Computed values

At the r²SCAN+rVV10 level, monoclinic AsBaSe3 [P21/c] shows a rms displacement along one axis at 0 K (Ba) of 0.044 Å, a rms displacement along one axis at 0 K (As) of 0.042 Å and a rms displacement along one axis at 0 K (Se) of 0.049 Å.
At the r²SCAN level, tetragonal Ca5CuMg [P4/mmm] shows a colour CIELAB (L*) of 89, a colour CIELAB (a*) of -4, a colour CIELAB (b*) of 11 and a colour CIELAB (C*) of 11.